DFT results

crystal  space group  functional  result
orthorhombic AgPtCa6  Amm2  r²SCAN  conventional cell volume 519.7 Å³; number of atoms in the cell 16
tetragonal Ga2MoSi  P4/mmm  r²SCAN  conventional cell volume (8 atoms) 118.9 Å³; volume per atom 14.86 Å³
hexagonal TlB2C6  P6/mmm  r²SCAN  conventional cell volume (Z = 1) 127.9 Å³
Ni2Cu2N  P4/mmm  GGA-PBEsol  conventional cell volume (5 atoms) 51.76 Å³; volume per atom 10.35 Å³
B32 ZnLi  -  GGA-PBE  conventional cell volume (16 atoms) 234.5 Å³
Ba3In2N4  Pnna  HSE06  conventional cell volume 734.4 Å³; number of atoms in the cell 36
orthorhombic AlGaS2  P2_12_12_1  r²SCAN  conventional cell volume 364.6 Å³; number of formula units Z 4; volume per atom 22.79 Å³
CoAgCu2Al6  P3m1  GGA-PBEsol  conventional cell volume 147.9 Å³; number of atoms in the cell 10; volume per atom 14.79 Å³
hexagonal CO2  P6_222  MACE-MPA-0 (machine-learned potential)  conventional cell volume (9 atoms) 77.60 Å³; volume per atom 8.622 Å³
MoAl  Fd-3m  vdW-DF3-opt1  conventional cell volume 236.7 Å³; number of formula units Z 8; volume per atom 14.79 Å³
orthorhombic Al4Ni3Cu  Cmmm  r²SCAN  conventional cell volume 192.0 Å³; number of atoms in the cell 16; volume per atom 12.00 Å³
HfSiO4  I41md  GGA-PBE  conventional cell volume 248.1 Å³; number of atoms in the cell 24